Computed values

K2ScSbTe4 (P2/m)
functional: r²SCAN+rVV10 shifted to the HSE06 gap
RI (λ = 589 nm, ⊥ ab plane): 3.20
index of refraction along a at a wavelength of 589 nm: 5.27
refractive index at 589 nm for light polarized along b: 5.60

3R-MoSeS (R3m)
functional: Meep, on r²SCAN with the gap of HSE06
wire-grid polarizer extinction ratio at 365 nm: 53.5 dB
wire-grid transmission for the passed polarisation at 365 nm: 59 %

rock-salt SrTe, Na at the Sr position, in the growth regime where the defect forms most readily
functional: r²SCAN+rVV10 with HSE06 band edges
remark: further charges may be stable
defect formation energy at the valence band maximum (q = +1): 1.59 eV
defect formation energy at the valence band maximum (q = 0): 0.94 eV
defect formation energy at the valence band maximum (q = -1): 1.16 eV

Yb$_3$InC (Pm-3m, #221), Sn at the In position, 1 in every 8 substituted
functional: rVV10
DOS within ~0.4 eV of E$_F$: 1.233 states/eV per atom

GdTi$_6$Sn$_4$ (10-11) surface (R-3m, #166), top layer a half layer of Gd, then TiSn
functional: r²SCAN
sphere-integrated magnetic moment of the topmost gadolinium atoms: 7.14 Bohr magnetons
sphere-integrated magnetic moment of the topmost titanium atoms: 1.34 Bohr magnetons

AgIBr (P-1, #2)
functional: HSE
calculated minimum direct energy gap: 1.77 eV
calculated SOC-corrected band gap: 1.57 eV
calculated minimum direct band gap with spin-orbit coupling: 1.74 eV

Y$_3$Rh$_4$Ga$_2$ (C2/m, #12)
functional: r²SCAN
volume-normalised absorption cross-section of a small spherical particle in water over 400–700 nm: 16 μm²/μm³
volume-normalised absorption cross-section of a small spherical particle in water over 700–1350 nm: 5.4 μm²/μm³

ordered MoS$_{0.5}$Te$_{1.5}$ (P-3m1, #164), -1% equibiaxial strain in (0001)
functional: r²SCAN+rVV10
volume per atom: 23.3 Å3/atom

SbAs3Se6 (P21/m), interstitial H, in the growth that favours it most
functional: r²SCAN+rVV10 with HSE06 band edges
formation energy (E$_F$ = E$_g$/2): 1.12 eV

KHgSbTe$_3$ (Cmc2$_1$, #36)
functional: r²SCAN+rVV10
antimony 5p occupation number per atom: 2.7
tellurium 5s occupation number per atom: 1.9
mean energy of the filled tellurium 5s states measured from the valence band edge: -10.91 eV
tellurium 5p occupation number per atom: 4.6
mean energy of the filled tellurium 5p states measured from the valence band edge: -2.21 eV

Ba$_2$Si$_5$N$_8$ (Pmn2$_1$, #31)
functional: r²SCAN
largest ω$_{LO}$ among the polar modes: 1169 cm⁻¹

La$_2$Rh$_3$GaGe$_4$ (P-4m2, #115)
functional: r²SCAN
interband part of Im ε(ω) at a photon energy of 0.5 eV: 62
interband part of Im ε(ω) at a photon energy of 0.75 eV: 37
interband part of Im ε(ω) at a photon energy of 1 eV: 31
interband part of Im ε(ω) at a photon energy of 1.25 eV: 29
interband part of Im ε(ω) at a photon energy of 1.5 eV: 20
interband part of Im ε(ω) at a photon energy of 2 eV: 13

Mn$_3$Co$_4$Al (I4/mmm, #139)
functional: r²SCAN
DOS within ~0.4 eV of E$_F$: 0.700 states/eV per atom
DOS spin polarization near E$_F$: 53.47 %
largest local magnetic moment (spin contribution): 3.071 Bohr magnetons

TcCuF$_6$ (R-3, #148), -1.5% equibiaxial strain in (0001)
functional: SevenNet-0 (machine-learned potential)
volume per atom: 13.9 Å3/atom

glassy Al$_2$O$_3$-HfO$_2$-SiO$_2$ (molar ratio 42.9:28.6:28.6)
functional: r²SCAN+rVV10
remark: a learned potential made the glass
volumetric mass density: 4.433 g/cm3
Young's modulus (Y): 130.256 GPa
cation coordination number (mean): 4.814
avg. bond length: 1.855 angstrom
energy of formation ΔE$_f$: -3.251 eV atom⁻¹

Ta$_4$CoP (P4/mcc, #124)
functional: PBEsol+DMFT
maximum PM-phase persistent d-shell moment: 0.097 Bohr magnetons
highest instantaneous on-site magnetic moment of the d electrons: 1.448 Bohr magnetons
QP mass enhancement: 1.060

ordered Mg$_{0.8}$Cd$_{0.2}$Se (P3m1, #156)
functional: phonons at Γ and the response to a field (r²SCAN)
relative permittivity ε$_r$ (static, AMSET input): 7.3
ħω_po: 37 meV

LiSrPdAs$_2$ (I-4m2, #119)
functional: r²SCAN
bare conduction-electron plasma energy E$_p$: 4.03 eV
lowest bare plasma energy over all polarisations: 3.97 eV
lowest plasmon excitation energy: 14.61 eV
solar-weighted absorptance of an optically thick sample: 56 %
VLT (10 nm film): 38 %
hyperbolic window width: 0.00 eV

InAlS$_3$ (R3m, #160)
functional: rev-vdW-DF2
remark: doubtful: two programs disagree under rev-vdW-DF2
hole effective mass (harmonic mean over directions): 1.552 m₀

BaCaCdSb$_2$ (Cmc2$_1$, #36)
functional: r²SCAN and r²SCAN+rVV10
static relative permittivity: 17.7

Be$_2$GeSiAs$_4$ (I-4, #82)
functional: ensemble Monte Carlo (on r²SCAN's valleys corrected by HSE06)
electron drift velocity at 100 kV/cm: 0.75 10⁷ cm/s

BNbO$_4$ (I-4, #82)
functional: HSE
ρ$_{calc}$: 2.572 g/cm3
mean nearest-neighbour (NN) spacing: 1.517 angstrom
a: 5.351 angstrom
unit-cell edge length c: 7.562 angstrom
average distance from the Nb site to its 4 nearest neighbors: 1.820 angstrom
lab value: BNbO4 (zircon type, I41/amd): density = 5.27 g/cm³ (X-ray density)

rhombohedral Ni$_3$C, F at the C position, 1 in every 8 substituted
functional: HISS
remark: doubtful: the average over energy may be far from the value at the Fermi level itself, and can even change the other way
DOS within ~0.4 eV of E$_F$: 0.297 states/eV per atom

NaTaO3/K0.5Na0.5NbO3 on NaTaO3(001)
functional: a dielectric-dependent hybrid+SOC
valence band offset ΔE$_v$ (positive if lower in K$_{0.5}$Na$_{0.5}$NbO$_3$): -0.361 eV
calculated E$_g$(NaTaO$_3$): 4.481 eV
calculated E$_g$(K$_{0.5}$Na$_{0.5}$NbO$_3$): 3.156 eV